Computed values

Ta4Fe7Ge6 [Im-3m, no. 229] was studied in r²SCAN, where its magnetic moment equals 0.00 μB per formula unit.
ZrNb2Co9 [I4/mmm, no. 139] was studied in PBE (remark: another spin order may be lower), where its magnetic moment equals 7.76 μB per formula unit.
Cu2MgSiSe4 [I-4] was studied in r2SCAN+rVV10, where its magnetic moment equals 0.00 μB per formula unit.
Within r²SCAN, YCr2Si2 [I4/mmm, no. 139] is found to have a magnetic moment of 0.00 μB per formula unit.
Within TM, Ag2NiGeS4 [I-4] (remark: another spin order may be lower) is found to have a magnetic moment of 2.00 μB per formula unit.
Fe2Co7 [P-31m, no. 162] was studied in OFR2 (remark: another spin order may be lower), where its magnetic moment equals 16.87 μB per formula unit.
Within r2SCAN+rVV10, CsCdPuTe3 [Cmcm, no. 63] is found to have a magnetic moment of 5.00 μB per formula unit.
Within LDA, CrFe5Ir2N2 [I4/mmm] (remark: doubtful; another spin order may be lower) is found to have a magnetic moment of 10.56 μB per formula unit.
CoNi [R-3m, no. 166] was studied in PBEsol, where its magnetic moment equals 2.25 μB per formula unit.
NiAuSb2 [P-3m1, no. 164] was studied in r²SCAN, where its magnetic moment equals 0.00 μB per formula unit.
Within r2SCAN+rVV10, Y2ZrN2S2 [Cmce, no. 64] is found to have a magnetic moment of 0.00 μB per formula unit.
GaSe3 [P-1, no. 2] was studied in HSE06, where its magnetic moment equals 0.00 μB per formula unit.
Lu(BF4)F2 [I-4, no. 82] was studied in r²SCAN, where its magnetic moment equals 0.00 μB per formula unit.
Within r²SCAN, K4BN2Cl [P63/mmc, no. 194] is found to have a magnetic moment of 0.00 μB per formula unit.
Ir2Zn2B [Immm, no. 71] was studied in r²SCAN, where its magnetic moment equals 0.00 μB per formula unit.
Pd3HgTl2 [P6/mmm, no. 191] was studied in r²SCAN, where its magnetic moment equals 0.00 μB per formula unit.
Within PBEsol, ZrSnO4 [Cmmm, no. 65] is found to have a magnetic moment of 0.00 μB per formula unit.
Within r²SCAN, La5MgZn6 [Immm, no. 71] is found to have a magnetic moment of 0.63 μB per formula unit.
LiBiO2 [Fdd2, no. 43] was studied in optB86b-vdW, where its magnetic moment equals 0.00 μB per formula unit.
Sr8HfIr4Ta3O24 [P-1] was studied in r²SCAN (remark: the magnetic order is undecided), where its magnetic moment equals 1.00 μB per formula unit.
spinel HgCr2S4 was studied in optB86b-vdW, where its magnetic moment equals 6.00 μB per formula unit.
TiVCo2Sb2 [P-4m2, no. 115] was studied in optB86b-vdW (remark: another spin order may be lower), where its magnetic moment equals 1.01 μB per formula unit.
Within AM05, CoB [Pnma, no. 62] is found to have a magnetic moment of 0.00 μB per formula unit.
LiIr2Zn [P-3m1] was studied in r²SCAN, where its magnetic moment equals 0.00 μB per formula unit.
PbHf(PO4)2 [C2/m] was studied in r2SCAN+rVV10, where its magnetic moment equals 0.00 μB per formula unit.
NdIO5 [C2/c, no. 15] was studied in r²SCAN (remark: 4f moments left out), where its magnetic moment equals 0.00 μB per formula unit.
1T-Sc2CCl2 was studied in r2SCAN+rVV10, where its magnetic moment equals 0.00 μB per formula unit.
Ni2P [P-62m] was studied in r²SCAN, where its magnetic moment equals 0.00 μB per formula unit.
Within r²SCAN, Ba2AcSF5 [P4/nmm, no. 129] is found to have a magnetic moment of 0.00 μB per formula unit.
InAsTe3 [P21/c, no. 14] was studied in HSE06, where its magnetic moment equals 0.00 μB per formula unit.
K3TaTe4 [Cmc21, no. 36] was studied in r2SCAN+rVV10, where its magnetic moment equals 0.00 μB per formula unit.
Within r²SCAN, NaLiRu2O6 [R-3, no. 148] is found to have a magnetic moment of 0.00 μB per formula unit.